Calculated properties

r2SCAN meta-GGA run on VS [Cmcm], (010) surface, ending in S over 2 V finished: E − E_VBM of occupied surface states = 0.20 eV, empty surface state depth below EC = 0.27 eV, direction-averaged surface stress (tensile positive) = 0.8 N/m
r2SCAN meta-GGA run on rhombohedral Y₃ScO₆ [R3̄, no. 148], (145̄0)-oriented surface, O-terminated, with Y₃O₅ beneath finished: E − E_VBM of occupied surface states = 0.88 eV, empty surface state depth below EC = 1.31 eV, direction-averaged surface stress (tensile positive) = 0.6 N/m
r2SCAN meta-GGA run on monoclinic Ba₂ZnO₃ [C2/c, no. 15], (010)-oriented surface, terminated by a half layer of Zn₄O₂, with Ba₂O₃ beneath finished: E − E_VBM of occupied surface states = 0.12 eV, empty surface state depth below EC = 0.76 eV, direction-averaged surface stress (tensile positive) = 1.0 N/m
r2SCAN meta-GGA run on diopside (calcium magnesium metasilicate) [C2/c, no. 15], (110)-oriented surface, O-terminated, with Mg beneath finished: E − E_VBM of occupied surface states = 0.43 eV, empty surface state depth below EC = 0.38 eV, direction-averaged surface stress (tensile positive) = 1.2 N/m
r2SCAN meta-GGA run on YCuO3 [Pbcm], (100) surface, ending in YO2 over O finished: E − E_VBM of occupied surface states = 0.33 eV, empty surface state depth below EC = 0.30 eV, direction-averaged surface stress (tensile positive) = 0.3 N/m
r2SCAN meta-GGA run on Ba3Y(BO3)3 [R-3], (10-11) surface, ending in half a plane of YO2 over 2 O finished: E − E_VBM of occupied surface states = 0.91 eV, empty surface state depth below EC = 1.17 eV, direction-averaged surface stress (tensile positive) = 0.1 N/m
r2SCAN meta-GGA run on hexagonal BiTa₇O₁₉ [P6̄c2, no. 188], (0001)-oriented surface, terminated by a half layer of O, with O beneath finished: E − E_VBM of occupied surface states = 0.38 eV, direction-averaged surface stress (tensile positive) = 2.5 N/m
r2SCAN meta-GGA run on tetragonal Al₂CS [I4̄2d, no. 122], (110)-oriented surface, Al-terminated, with CS beneath finished: E − E_VBM of occupied surface states = 0.65 eV, direction-averaged surface stress (tensile positive) = 0.0 N/m
r2SCAN meta-GGA run on orthorhombic Sr₂LaTa₃O₁₁ [Immm, no. 71], (100)-oriented surface, Sr₂LaTa₃O₁₁-terminated, with Sr₂LaTa₃O₁₁ beneath finished: E − E_VBM of occupied surface states = 0.43 eV, empty surface state depth below EC = 0.60 eV, direction-averaged surface stress (tensile positive) = 1.5 N/m
r2SCAN meta-GGA run on orthorhombic Y₄CrOS₆ [Pmn2₁, no. 31], (010)-oriented surface, terminated by 2 S, with Y and YO beneath finished: E − E_VBM of occupied surface states = 0.19 eV, direction-averaged surface stress (tensile positive) = 0.7 N/m
r2SCAN+U run on monoclinic SrHfVO₅ [C2/c, no. 15], (100)-oriented surface, O-terminated, with O and SrHfVO beneath finished: E − E_VBM of occupied surface states = 0.18 eV, direction-averaged surface stress (tensile positive) = 2.0 N/m
r2SCAN meta-GGA run on YAG (yttrium aluminum garnet) [Ia3̄d, no. 230], (110)-oriented surface, terminated by a half layer of Al, with O beneath finished: E − E_VBM of occupied surface states = 1.29 eV, empty surface state depth below EC = 0.65 eV, direction-averaged surface stress (tensile positive) = -0.6 N/m
r2SCAN meta-GGA run on half-Heusler TaRuSb, (110)-oriented surface, TaRuSb-terminated, with TaRuSb beneath finished: E − E_VBM of occupied surface states = 0.16 eV, empty surface state depth below EC = 0.48 eV, direction-averaged surface stress (tensile positive) = 2.4 N/m
r2SCAN+rVV10 run on triclinic UH₁₂C₈O₆ [P1̄, no. 2], (111)-oriented surface, terminated by O (out of CO), with H, C, O, H, HCO, C (out of CO) and H beneath finished: E − E_VBM of occupied surface states = 1.63 eV, direction-averaged surface stress (tensile positive) = 0.5 N/m
r2SCAN+U run on orthorhombic MgFe₂O₄ (magnesium ferrite) [Imma, no. 74], (001)-oriented surface, terminated by a half layer of Fe₂O₄, with Fe beneath finished: E − E_VBM of occupied surface states = 0.67 eV, direction-averaged surface stress (tensile positive) = 0.1 N/m
r2SCAN meta-GGA run on monoclinic Ba₂YAlO₅ [P2₁/c, no. 14], (001)-oriented surface, O-terminated, with O and Ba beneath finished: E − E_VBM of occupied surface states = 0.24 eV, empty surface state depth below EC = 0.21 eV, direction-averaged surface stress (tensile positive) = 0.9 N/m
r2SCAN meta-GGA run on tetragonal K₃ZnH₅ [I4/mcm, no. 140], (101)-oriented surface, terminated by a half layer of H, with H and K beneath finished: E − E_VBM of occupied surface states = 0.83 eV, empty surface state depth below EC = 0.48 eV, direction-averaged surface stress (tensile positive) = 0.0 N/m
r2SCAN+rVV10 run on Sr6Te3SeS2 [C2/m], (010) surface, ending in Sr2TeS over Sr2TeSe finished: E − E_VBM of occupied surface states = 0.14 eV, direction-averaged surface stress (tensile positive) = 0.6 N/m
r2SCAN+rVV10 run on triclinic C₇H₆CuMo₂N₄O₇ [P1̄, no. 2], (102)-oriented surface, O-terminated, with O and OH beneath finished: E − E_VBM of occupied surface states = 0.15 eV, direction-averaged surface stress (tensile positive) = -0.2 N/m
r2SCAN+U run on monoclinic Sr₂CoSbO₆ [C2/m, no. 12], (001)-oriented surface, terminated by a half layer of Co, with O beneath finished: E − E_VBM of occupied surface states = 0.24 eV, direction-averaged surface stress (tensile positive) = -1.4 N/m
r2SCAN meta-GGA run on perovskite calcium titanium oxide [Pnma, no. 62], (100)-oriented surface, terminated by 2 O, with Ca beneath finished: E − E_VBM of occupied surface states = 0.24 eV, direction-averaged surface stress (tensile positive) = 0.6 N/m
r2SCAN meta-GGA run on triclinic K₄Nb₂Si₈O₂₃ [P1̄, no. 2], (110)-oriented surface, O-terminated, with K, KO, Si and O beneath finished: E − E_VBM of occupied surface states = 1.29 eV, direction-averaged surface stress (tensile positive) = 0.9 N/m
r2SCAN meta-GGA run on triclinic Y₄Zr₃O₁₂ [P1̄, no. 2], (213̄)-oriented surface, Y₂ZrO₆-terminated, with Zr beneath finished: E − E_VBM of occupied surface states = 0.36 eV, empty surface state depth below EC = 0.11 eV, direction-averaged surface stress (tensile positive) = 1.2 N/m
r2SCAN meta-GGA run on La2O2(CN2) [P-3m1], (10-10) surface, ending in half a plane of CN2 over LaO finished: E − E_VBM of occupied surface states = 0.68 eV, empty surface state depth below EC = 0.34 eV, direction-averaged surface stress (tensile positive) = 0.0 N/m
r2SCAN meta-GGA run on tetragonal ordered Mg₀.₈Cd₀.₂S [I4̄m2, no. 119], (100)-oriented surface, Mg₄CdS₅-terminated, with Mg₄CdS₅ beneath finished: E − E_VBM of occupied surface states = 0.28 eV, direction-averaged surface stress (tensile positive) = 0.0 N/m
r2SCAN+rVV10 run on tetragonal Al₂SeS₂ [I4₁md, no. 109], (110)-oriented surface, Al-terminated, with a half layer of S and Se beneath finished: E − E_VBM of occupied surface states = 0.11 eV, direction-averaged surface stress (tensile positive) = -0.2 N/m
r2SCAN+rVV10 run on orthorhombic RbCdBr₃ (rubidium cadmium bromide) [Pnma, no. 62], (001)-oriented surface, Br-terminated, with Rb beneath finished: E − E_VBM of occupied surface states = 0.22 eV, direction-averaged surface stress (tensile positive) = 0.0 N/m
r2SCAN meta-GGA run on monoclinic Nd₃Si₂S₈Br [C2/c, no. 15], (201̄)-oriented surface, S-terminated, with S, S and S beneath (remark: 4f levels left out) finished: E − E_VBM of occupied surface states = 0.12 eV, direction-averaged surface stress (tensile positive) = 0.9 N/m